At the DFT-r2SCAN level, AgCd3InS5 [P1] shows a lattice contribution to the thermal conductivity at 300 K, maximized over direction (Boltzmann equation, r2SCAN functional) of 2.59 W/m-K. At the r²SCAN+rVV10 level, a-Hf-Si-Zr-O-N (cation ratio Hf:Si:Zr = 67:20:13, N/(N+O) = 0.27) (remark: a learned potential made the glass) shows a dens. of 7.893 g/cc, a Young's modulus of 153.240 GPa, an avg. CN of cations of 5.685, a mean nearest-neighbour bond distance of 2.065 angstrom and a formation energy of -2.981 eV atom⁻¹. According to r²SCAN+rVV10, Cs2KLuAs2 [Ibam] has a Cs 5p electron count per atom (filled states) of 5.9, a band center ε_5p − E_VBM of occupied Cs states of -9.65 eV, a K 3p electron count per atom (filled states) of 6.0, a band center ε_3p − E_VBM of occupied K states of -14.50 eV, a Lu 5d electron count per atom (filled states) of 2.0 and a Lu 4f electron count per atom (filled states) of 14. According to DFT-r2SCAN, orthorhombic Bi2SiO5 [Cmc21] (T = 300 K) has a lattice thermal conductivity (κl) along [100] of 1.1 W/m-K, a phonon thermal conductivity along b of 1.7 W/m-K and a κL along c of 3.2 W/m-K. At the r²SCAN+rVV10 level, Cu2O (110) on top of SiC (110) (F-43m) shows a work of separation W_sep of 2.68 J m-2, a shortest distance across the interface of 1.70 angstrom and a dipole potential step across the interface of -0.778 eV. According to r²SCAN+rVV10, FeVTe3 [P21/m] has a Te 5p electron count per atom (filled states) of 4.4 and a Te 5p-band center vs. EF (occupied states) of -2.97 eV. According to r²SCAN+rVV10, a-Si-Mg-Zr-Y-O-N (cation ratio Si:Mg:Zr:Y = 59:28:8:5, N/(N+O) = 0.15) (remark: a learned potential made the glass; this method failed its lab check; its conductivities tend to be low) has an Allen–Feldman thermal conductivity κAF at 300 K of 0.969 W/m-K and a thermal diffusivity κ/(ρc) at 300 K of 0.452 mm²/s. According to DFT-r2SCAN, Yb3ScO6 [R-3] has a μ0M of 0.26 T. At the DFT-r2SCAN level, YFe6In6 [Immm] shows a resistivity × MFP, worst axis of 24.8 ×10⁻¹⁶ Ω m² and a current spin polarisation P of 59 %. At the DFT-PBEsol level, Cr2FeGa [F-43m] (remark: doubtful) shows an elastic stiffness coefficient c12 of 165.9 GPa, an elastic stiffness coefficient c44 of 115.9 GPa, a maximum spin magnetic moment on a single atom of 1.254 Bohr magnetons, a Voigt-Reuss-Hill Poisson ratio ν_VRH of 0.310, a longitudinal sound speed in the polycrystalline material of 6.280 km s⁻¹ and a shear sound speed (polycrystalline) of 3.292 km s⁻¹. According to HSE06 + SOC, the junction between GaAs and Ge0.96875Sn0.03125, (110) orientation, at the in-plane lattice constant of GaAs has a valence band offset (GaAs relative to Ge0.96875Sn0.03125) of -0.650 eV, a calculated Eg(GaAs) of 1.304 eV and a calculated Eg(Ge0.96875Sn0.03125) of 0.579 eV. According to SevenNet-l3i5+D3(BJ) (machine-learned potential), ordered Ba0.25Ca0.75S [P4/mmm] has a modulus of rigidity (Hill average) of 29.50 GPa, a Young's modulus E in the Hill approximation of 74.33 GPa, an elastic stiffness coefficient c11 of 86.96 GPa, an elastic stiffness coefficient c12 of 45.22 GPa, an elastic stiffness coefficient c13 of 20.61 GPa and an elastic stiffness coefficient c33 of 118.1 GPa. According to r²SCAN+U, BiSc11W12O48 [P2/m] has a maximum on-site magnetic moment of 0.45 Bohr magnetons and a μ0M of 0.00 T. At the DFT-r2SCAN level, NbFeRh2 [P4/mmm] shows a μ0M of 0.54 T and a spin polarisation P(EF) of -70 %. At the DFT-r2SCAN level, Sc2PdIn [P4/mmm] shows a mean atomic volume of 20 Å^3/atom. At the HSE06 + SOC level, n-type carriers in Ba2Ag2AsP [P-6m2] shows a (S²σ/τ)_max at T = 300 K of 21 ×10¹⁰ W/(m K² s), a (S²σ/τ)_max at T = 600 K of 59 ×10¹⁰ W/(m K² s) and a (S²σ/τ)_max at T = 900 K of 97 ×10¹⁰ W/(m K² s).